First-principles data

yttrium tin telluride (YSn2Te4) (Cmcm, no. 63); r2SCAN+rVV10; ρ × λ (worst axis) 46.4 ×10⁻¹⁶ Ω m²
BaIrIn2 intermetallic (Cmcm, no. 63); r2SCAN; ρ × λ (worst axis) 36.2 ×10⁻¹⁶ Ω m²
V4CoIr5 (P4/mmm); r2SCAN; ρ × λ (worst axis) 13.9 ×10⁻¹⁶ Ω m²; degree of transport spin polarisation 7 %
Ca8CuIn2 intermetallic (C2/m, no. 12); r2SCAN; ρ × λ (worst axis) 45.4 ×10⁻¹⁶ Ω m²
MnCoRh6 (P4/mmm); r2SCAN; ρ × λ (worst axis) 8.85 ×10⁻¹⁶ Ω m²
LiY6In5 (Cmmm); r2SCAN; ρ × λ (worst axis) 39.8 ×10⁻¹⁶ Ω m²
CaLa2YSb4 (P2/m); r2SCAN+rVV10; ρ × λ (worst axis) 37.3 ×10⁻¹⁶ Ω m²
La2Au3Zn5 (Ibam); r2SCAN; ρ × λ (worst axis) 25.4 ×10⁻¹⁶ Ω m²